When TaNbMnB4 (space group Imm2, No. 44) is calculated with r2SCAN meta-GGA, the Drude plasma energy ħΩ_p is 4.15 eV, the √⟨v_F²⟩ is 5.11 ×10⁵ m/s, the interconnect figure of merit ρλ is 15.4 ×10⁻¹⁶ Ω m², the ωp,min is 3.57 eV, the ħω_p (max) is 4.68 eV and the electrical resistivity times electron mean free path (ρ·λ) for transport along the best axis is 12.0 ×10⁻¹⁶ Ω m².
We ran r2SCAN+rVV10 on Ba2YS3 (space group P-3m1, No. 164) and found that its Drude plasma energy ħΩ_p is 3.11 eV, its √⟨v_F²⟩ is 6.08 ×10⁵ m/s, its interconnect figure of merit ρλ is 31.6 ×10⁻¹⁶ Ω m², its ωp,min is 1.87 eV, its ħω_p (max) is 3.57 eV and its electrical resistivity times electron mean free path (ρ·λ) for transport along the best axis is 24.4 ×10⁻¹⁶ Ω m².
When Cu6Au5Ga (space group Cmmm) is calculated with r2SCAN meta-GGA, the Drude plasma energy ħΩ_p is 7.48 eV, the √⟨v_F²⟩ is 10.3 ×10⁵ m/s, the interconnect figure of merit ρλ is 9.29 ×10⁻¹⁶ Ω m², the ωp,min is 7.17 eV, the ħω_p (max) is 7.75 eV and the electrical resistivity times electron mean free path (ρ·λ) for transport along the best axis is 8.63 ×10⁻¹⁶ Ω m².
When CaLaIn6 (space group P4/mmm, No. 123) is calculated with r2SCAN meta-GGA, the Drude plasma energy ħΩ_p is 5.77 eV, the √⟨v_F²⟩ is 8.28 ×10⁵ m/s, the interconnect figure of merit ρλ is 12.9 ×10⁻¹⁶ Ω m², the ωp,min is 5.63 eV, the ħω_p (max) is 6.06 eV and the electrical resistivity times electron mean free path (ρ·λ) for transport along the best axis is 11.8 ×10⁻¹⁶ Ω m².
When Ti2Pd8P (space group Immm) is calculated with r2SCAN meta-GGA, the Drude plasma energy ħΩ_p is 2.81 eV, the √⟨v_F²⟩ is 3.91 ×10⁵ m/s, the interconnect figure of merit ρλ is 26.3 ×10⁻¹⁶ Ω m², the ωp,min is 1.66 eV, the ħω_p (max) is 3.56 eV and the electrical resistivity times electron mean free path (ρ·λ) for transport along the best axis is 16.0 ×10⁻¹⁶ Ω m².
We ran r2SCAN meta-GGA on VB3 (space group C2/m, No. 12) and found that its Drude plasma energy ħΩ_p is 3.09 eV, its √⟨v_F²⟩ is 3.92 ×10⁵ m/s, its interconnect figure of merit ρλ is 22.3 ×10⁻¹⁶ Ω m², its ωp,min is 2.25 eV, its ħω_p (max) is 3.99 eV and its electrical resistivity times electron mean free path (ρ·λ) for transport along the best axis is 15.1 ×10⁻¹⁶ Ω m².
When TaNb2VN (space group P4/mmm, No. 123) is calculated with r2SCAN meta-GGA, the Drude plasma energy ħΩ_p is 4.83 eV, the √⟨v_F²⟩ is 5.65 ×10⁵ m/s, the interconnect figure of merit ρλ is 12.7 ×10⁻¹⁶ Ω m², the ωp,min is 4.24 eV, the ħω_p (max) is 5.10 eV and the electrical resistivity times electron mean free path (ρ·λ) for transport along the best axis is 11.4 ×10⁻¹⁶ Ω m².
We ran r2SCAN meta-GGA on VWMo (space group Amm2, No. 38) and found that its Drude plasma energy ħΩ_p is 6.14 eV, its √⟨v_F²⟩ is 7.11 ×10⁵ m/s, its interconnect figure of merit ρλ is 9.90 ×10⁻¹⁶ Ω m², its ωp,min is 5.77 eV, its ħω_p (max) is 6.40 eV and its electrical resistivity times electron mean free path (ρ·λ) for transport along the best axis is 9.09 ×10⁻¹⁶ Ω m².
When Sr4BiSbN (space group Cmcm) is calculated with r2SCAN+rVV10, the Drude plasma energy ħΩ_p is 2.13 eV, the √⟨v_F²⟩ is 3.28 ×10⁵ m/s, the interconnect figure of merit ρλ is 37.7 ×10⁻¹⁶ Ω m², the ωp,min is 1.61 eV, the ħω_p (max) is 2.37 eV and the electrical resistivity times electron mean free path (ρ·λ) for transport along the best axis is 30.8 ×10⁻¹⁶ Ω m².
When Ni2PtP (space group Cmcm) is calculated with r2SCAN meta-GGA, the Drude plasma energy ħΩ_p is 4.18 eV, the √⟨v_F²⟩ is 4.58 ×10⁵ m/s, the interconnect figure of merit ρλ is 13.4 ×10⁻¹⁶ Ω m², the ωp,min is 3.53 eV, the ħω_p (max) is 5.22 eV and the electrical resistivity times electron mean free path (ρ·λ) for transport along the best axis is 8.67 ×10⁻¹⁶ Ω m².
When CaY2Ir9 (space group R-3m, No. 166) is calculated with r2SCAN meta-GGA, the Drude plasma energy ħΩ_p is 3.12 eV, the √⟨v_F²⟩ is 2.78 ×10⁵ m/s, the interconnect figure of merit ρλ is 15.3 ×10⁻¹⁶ Ω m², the ωp,min is 3.03 eV, the ħω_p (max) is 3.17 eV and the electrical resistivity times electron mean free path (ρ·λ) for transport along the best axis is 15.0 ×10⁻¹⁶ Ω m².
We ran r2SCAN meta-GGA on AcRhRuO6 (space group P312) and found that its Drude plasma energy ħΩ_p is 0.44 eV, its √⟨v_F²⟩ is 0.94 ×10⁵ m/s, its interconnect figure of merit ρλ is 263 ×10⁻¹⁶ Ω m², its ωp,min is 0.38 eV, its ħω_p (max) is 0.47 eV and its electrical resistivity times electron mean free path (ρ·λ) for transport along the best axis is 234 ×10⁻¹⁶ Ω m².
When BaMg10Zn2 (space group Fmmm, No. 69) is calculated with r2SCAN meta-GGA, the Drude plasma energy ħΩ_p is 4.10 eV, the √⟨v_F²⟩ is 6.21 ×10⁵ m/s, the interconnect figure of merit ρλ is 20.1 ×10⁻¹⁶ Ω m², the ωp,min is 3.39 eV, the ħω_p (max) is 4.99 eV and the electrical resistivity times electron mean free path (ρ·λ) for transport along the best axis is 15.0 ×10⁻¹⁶ Ω m².
We ran r2SCAN meta-GGA on Zr2Rh3Si4 (space group Cmce, No. 64) and found that its Drude plasma energy ħΩ_p is 3.15 eV, its √⟨v_F²⟩ is 4.22 ×10⁵ m/s, its interconnect figure of merit ρλ is 23.5 ×10⁻¹⁶ Ω m², its ωp,min is 2.59 eV, its ħω_p (max) is 3.83 eV and its electrical resistivity times electron mean free path (ρ·λ) for transport along the best axis is 17.7 ×10⁻¹⁶ Ω m².
When CaCo4Ge6 (space group I-42m, No. 121) is calculated with r2SCAN meta-GGA, the Drude plasma energy ħΩ_p is 2.65 eV, the √⟨v_F²⟩ is 3.43 ×10⁵ m/s, the interconnect figure of merit ρλ is 27.1 ×10⁻¹⁶ Ω m², the ωp,min is 1.66 eV, the ħω_p (max) is 3.03 eV and the electrical resistivity times electron mean free path (ρ·λ) for transport along the best axis is 21.5 ×10⁻¹⁶ Ω m².
When Sc2RhPd (space group P4/mmm, No. 123) is calculated with r2SCAN meta-GGA, the Drude plasma energy ħΩ_p is 5.48 eV, the √⟨v_F²⟩ is 6.07 ×10⁵ m/s, the interconnect figure of merit ρλ is 10.8 ×10⁻¹⁶ Ω m², the ωp,min is 4.81 eV, the ħω_p (max) is 6.61 eV and the electrical resistivity times electron mean free path (ρ·λ) for transport along the best axis is 8.02 ×10⁻¹⁶ Ω m².